- Sr6Se5 [#12], free carriers (electrons): HSE06 + spin-orbit coupling Seebeck coefficient at 600 K and a carrier concentration of 1e+18 cm⁻³ -574 μV K⁻¹, Seebeck coefficient at 600 K and a carrier concentration of 1e+19 cm⁻³ -412 μV K⁻¹, Seebeck coefficient at 600 K and a carrier concentration of 1e+20 cm⁻³ -219 μV K⁻¹, Seebeck coefficient at 600 K and a carrier concentration of 1e+21 cm⁻³ -60 μV K⁻¹
- Ga2AlAsTe3 [#8], free carriers (electrons): HSE06 + spin-orbit coupling Seebeck coefficient at 600 K and a carrier concentration of 1e+18 cm⁻³ -540 μV K⁻¹, Seebeck coefficient at 600 K and a carrier concentration of 1e+19 cm⁻³ -346 μV K⁻¹, Seebeck coefficient at 600 K and a carrier concentration of 1e+20 cm⁻³ -176 μV K⁻¹, Seebeck coefficient at 600 K and a carrier concentration of 1e+21 cm⁻³ -62 μV K⁻¹
- YMoN3 [#40], free carriers (electrons): r²SCAN + spin-orbit coupling (remark: The undoped crystal's own electrons and holes change the coefficient by 10 μV/K or more up to 10¹⁸ per cm³ at 900 K, and the second set's often at heavier doping and lower temperature too. Those values hang on the gap, and on giving electrons and holes the same relaxation time. r2SCAN usually makes a gap too narrow. HSE06 gives these bands a gap of 1.98 eV) Seebeck coefficient at 600 K and a carrier concentration of 1e+18 cm⁻³ -613 μV K⁻¹, Seebeck coefficient at 600 K and a carrier concentration of 1e+19 cm⁻³ -415 μV K⁻¹, Seebeck coefficient at 600 K and a carrier concentration of 1e+20 cm⁻³ -218 μV K⁻¹, Seebeck coefficient at 600 K and a carrier concentration of 1e+21 cm⁻³ -51 μV K⁻¹
- high-temperature GeSe2, free carriers (electrons): r²SCAN + spin-orbit coupling Seebeck coefficient at 600 K and a carrier concentration of 1e+18 cm⁻³ -615 μV K⁻¹, Seebeck coefficient at 600 K and a carrier concentration of 1e+19 cm⁻³ -417 μV K⁻¹, Seebeck coefficient at 600 K and a carrier concentration of 1e+20 cm⁻³ -222 μV K⁻¹, Seebeck coefficient at 600 K and a carrier concentration of 1e+21 cm⁻³ -52 μV K⁻¹
- AgSnSbS4 [#74], free carriers (electrons): r²SCAN + spin-orbit coupling (remark: The undoped crystal's own electrons and holes change the coefficient by 10 μV/K or more up to 10¹⁹ per cm³ at 300 K, up to 10²⁰ at 600 K and up to 10²⁰ at 900 K, and the second set's often at heavier doping and lower temperature too. Those values hang on the gap, and on giving electrons and holes the same relaxation time. r2SCAN usually makes a gap too narrow. HSE06 gives these bands a gap of 0.43 eV) Seebeck coefficient at 600 K and a carrier concentration of 1e+18 cm⁻³ -62 μV K⁻¹, Seebeck coefficient at 600 K and a carrier concentration of 1e+19 cm⁻³ -76 μV K⁻¹, Seebeck coefficient at 600 K and a carrier concentration of 1e+20 cm⁻³ -119 μV K⁻¹
- C4H14CdCl4N2 [#14], holes: HSE06 + spin-orbit coupling Seebeck coefficient at 600 K and a carrier concentration of 1e+18 cm⁻³ 759 μV K⁻¹, Seebeck coefficient at 600 K and a carrier concentration of 1e+19 cm⁻³ 560 μV K⁻¹, Seebeck coefficient at 600 K and a carrier concentration of 1e+20 cm⁻³ 362 μV K⁻¹, Seebeck coefficient at 600 K and a carrier concentration of 1e+21 cm⁻³ 158 μV K⁻¹
- β-RuP4 [P-1], electrons: r²SCAN + spin-orbit coupling (remark: The undoped crystal's own electrons and holes change the coefficient by 10 μV/K or more up to 10¹⁸ per cm³ at 900 K, and the second set's often at heavier doping and lower temperature too. Those values hang on the gap, and on giving electrons and holes the same relaxation time. r2SCAN usually makes a gap too narrow. HSE06 gives these bands a gap of 1.92 eV) Seebeck coefficient at 600 K and a carrier concentration of 1e+18 cm⁻³ -635 μV K⁻¹, Seebeck coefficient at 600 K and a carrier concentration of 1e+19 cm⁻³ -439 μV K⁻¹, Seebeck coefficient at 600 K and a carrier concentration of 1e+20 cm⁻³ -256 μV K⁻¹, Seebeck coefficient at 600 K and a carrier concentration of 1e+21 cm⁻³ -115 μV K⁻¹
- Ca2ZrSnO6 [#146], holes: HSE06 + spin-orbit coupling (remark: The holes are so heavy that they may hop rather than move in bands, which the calculation assumes) Seebeck coefficient at 600 K and a carrier concentration of 1e+18 cm⁻³ 881 μV K⁻¹, Seebeck coefficient at 600 K and a carrier concentration of 1e+19 cm⁻³ 683 μV K⁻¹, Seebeck coefficient at 600 K and a carrier concentration of 1e+20 cm⁻³ 485 μV K⁻¹, Seebeck coefficient at 600 K and a carrier concentration of 1e+21 cm⁻³ 287 μV K⁻¹
- ordered Mg0.5Zn0.5Se [#8], free carriers (electrons): r²SCAN + spin-orbit coupling Seebeck coefficient at 600 K and a carrier concentration of 1e+18 cm⁻³ -364 μV K⁻¹, Seebeck coefficient at 600 K and a carrier concentration of 1e+19 cm⁻³ -178 μV K⁻¹, Seebeck coefficient at 600 K and a carrier concentration of 1e+20 cm⁻³ -55 μV K⁻¹
- HgZnTe2 [Pmn21], electrons: HSE06 + spin-orbit coupling Seebeck coefficient at 600 K and a carrier concentration of 1e+18 cm⁻³ -244 μV K⁻¹, Seebeck coefficient at 600 K and a carrier concentration of 1e+19 cm⁻³ -96 μV K⁻¹
- 2H-PbI2 [P-3m1], holes: HSE06 + spin-orbit coupling Seebeck coefficient at 600 K and a carrier concentration of 1e+18 cm⁻³ 648 μV K⁻¹, Seebeck coefficient at 600 K and a carrier concentration of 1e+19 cm⁻³ 453 μV K⁻¹, Seebeck coefficient at 600 K and a carrier concentration of 1e+20 cm⁻³ 276 μV K⁻¹, Seebeck coefficient at 600 K and a carrier concentration of 1e+21 cm⁻³ 135 μV K⁻¹
- YP3O9 [Cc], electrons: r²SCAN + spin-orbit coupling Seebeck coefficient at 600 K and a carrier concentration of 1e+18 cm⁻³ -509 μV K⁻¹, Seebeck coefficient at 600 K and a carrier concentration of 1e+19 cm⁻³ -313 μV K⁻¹, Seebeck coefficient at 600 K and a carrier concentration of 1e+20 cm⁻³ -135 μV K⁻¹